Simulation summary

Q: What does DFT-LDA give for CrP in P63/mmc?
A: The volume of the unit cell is 46.61 Å³ and the number of atoms in the cell is 4.

Task: estimate the AM05 result for AuEuSb in P6<sub>3</sub>/mmc.
Answer: cell volume (Z = 2) 152.2 Å³

Task: estimate the r2SCAN meta-GGA result for chalcopyrite GaLiTe<sub>2</sub>.
Answer: volume of the conventional unit cell (16 atoms) 480.2 Å³

Task: estimate the PET-OMat-S (machine-learned potential) result for ReC<sub>2</sub> in P6<sub>3</sub>/mmc.
Answer: unit cell volume 57.25 Å³, number of atoms in the cell 6 and volume per atom 9.541 Å³